Simulation summary

La3Pd2ZnIn3 [P-62m] was studied in r²SCAN, where its energy above hull equals 4 meV/atom, its cohesive energy equals 3.97 eV/atom, its states at Fermi level equals 0.45 per eV per atom, its unenhanced Sommerfeld coefficient equals 9.45 mJ/(mol K²) and its density equals 7.88 g/cm³.